PET-OMAD-S (machine-learned potential) gives tetragonal ZnHgCd2Se4 [P-4m2, no. 115] a lowest ω_opt(Γ) (< 0 if imaginary) of 21.60 cm⁻¹, a mean coefficient of linear thermal expansion at room temperature of 3.878 ppm/°C, an overall Grueneisen parameter (T = 300 K) of 0.417, an isobaric heat capacity Cp at room temperature of 192.64 J/(mol K) and a standard entropy at 298.15 K of 347.68 J/(mol K).

DFT (PBEsol) predicts that cubic VSi [P213, no. 198] has a lowest ω_opt(Γ) (< 0 if imaginary) of 166.9 cm⁻¹, a mean coefficient of linear thermal expansion at room temperature of 7.132 ppm/°C, an overall Grueneisen parameter (T = 300 K) of 1.478, an isobaric heat capacity Cp at room temperature of 43.72 J/(mol K) and a standard entropy at 298.15 K of 43.36 J/(mol K).

DFT (r2SCAN) gives Mg3TlN [Pm-3m] a lowest ω_opt(Γ) (< 0 if imaginary) of 133.7 cm⁻¹, a mean coefficient of linear thermal expansion at room temperature of 14.88 ppm/°C, an overall Grueneisen parameter (T = 300 K) of 1.562, an isobaric heat capacity Cp at room temperature of 113.45 J/(mol K) and a standard entropy at 298.15 K of 139.70 J/(mol K).

DFT (PBEsol) gives tetragonal NiRhMo2 [P4/mmm, no. 123] a lowest ω_opt(Γ) (< 0 if imaginary) of 149.9 cm⁻¹, a mean coefficient of linear thermal expansion at room temperature of 7.511 ppm/°C, an overall Grueneisen parameter (T = 300 K) of 2.135, an isobaric heat capacity Cp at room temperature of 97.24 J/(mol K) and a standard entropy at 298.15 K of 122.68 J/(mol K).

DFT (r2SCAN) predicts that V3Ru [Pm-3n] has a lowest ω_opt(Γ) (< 0 if imaginary) of 173.7 cm⁻¹, a mean coefficient of linear thermal expansion at room temperature of 6.518 ppm/°C, an overall Grueneisen parameter (T = 300 K) of 1.632, an isobaric heat capacity Cp at room temperature of 93.64 J/(mol K) and a standard entropy at 298.15 K of 104.64 J/(mol K).

PET-OMAD-S (machine-learned potential) predicts that BaPtO3 [Cmcm] has a lowest ω_opt(Γ) (< 0 if imaginary) of 79.42 cm⁻¹, a mean coefficient of linear thermal expansion at room temperature of 7.956 ppm/°C, an overall Grueneisen parameter (T = 300 K) of 1.445, an isobaric heat capacity Cp at room temperature of 101.50 J/(mol K) and a standard entropy at 298.15 K of 113.25 J/(mol K).

DFT (r2SCAN) predicts that cubic MoW3 [Pm-3n, no. 223] has a lowest ω_opt(Γ) (< 0 if imaginary) of 98.18 cm⁻¹, a mean coefficient of linear thermal expansion at room temperature of 4.330 ppm/°C, an overall Grueneisen parameter (T = 300 K) of 1.619, an isobaric heat capacity Cp at room temperature of 95.92 J/(mol K) and a standard entropy at 298.15 K of 130.60 J/(mol K).

DFT (r2SCAN) predicts that monoclinic Zr2HfGeO8 [C2/m, no. 12] has a lowest ω_opt(Γ) (< 0 if imaginary) of 77.19 cm⁻¹, a mean coefficient of linear thermal expansion at room temperature of 3.430 ppm/°C, an overall Grueneisen parameter (T = 300 K) of 0.851, an isobaric heat capacity Cp at room temperature of 227.3 J/(mol K) and a standard entropy at 298.15 K of 216.1 J/(mol K).

DFT (PBEsol) predicts that tetragonal GaCd2AgSe4 [I-42m, no. 121] has a lowest ω_opt(Γ) (< 0 if imaginary) of 32.75 cm⁻¹, a mean coefficient of linear thermal expansion at room temperature of 4.079 ppm/°C, an overall Grueneisen parameter (T = 300 K) of 0.452, an isobaric heat capacity Cp at room temperature of 191.76 J/(mol K) and a standard entropy at 298.15 K of 336.56 J/(mol K).

PET-OMAD-S (machine-learned potential) gives cubic HgMg3S4 [P-43m, no. 215] a lowest ω_opt(Γ) (< 0 if imaginary) of 49.76 cm⁻¹, a mean coefficient of linear thermal expansion at room temperature of 4.016 ppm/°C, an overall Grueneisen parameter (T = 300 K) of 0.429, an isobaric heat capacity Cp at room temperature of 179.12 J/(mol K) and a standard entropy at 298.15 K of 245.68 J/(mol K).

PET-OMAD-S (machine-learned potential) predicts that cubic Lu4O [Pm-3m, no. 221] has a lowest ω_opt(Γ) (< 0 if imaginary) of 95.91 cm⁻¹, a mean coefficient of linear thermal expansion at room temperature of 11.94 ppm/°C, an overall Grueneisen parameter (T = 300 K) of 1.382, an isobaric heat capacity Cp at room temperature of 120.95 J/(mol K) and a standard entropy at 298.15 K of 211.65 J/(mol K).

DFT (r2SCAN) predicts that rhombohedral Te [R-3, no. 148] has a lowest ω_opt(Γ) (< 0 if imaginary) of 60.77 cm⁻¹, a mean coefficient of linear thermal expansion at room temperature of 27.03 ppm/°C, an overall Grueneisen parameter (T = 300 K) of 0.758, an isobaric heat capacity Cp at room temperature of 24.96 J/(mol K) and a standard entropy at 298.15 K of 50.31 J/(mol K). In the lab, Te (P3121) shows a Grüneisen parameter of 1.28 (298 K). In the lab, Te (hexagonal (trigonal symmetry), P3121) shows a standard entropy of 11.88 cal/(mol K) (298 K). In the lab, Te (hexagonal, P3121) shows a linear thermal expansion coefficient of 16.8 10⁻⁶/K. In the lab, Te (rhombohedral, P3121) shows a heat capacity of 25.6 J/(mol K) (300 K).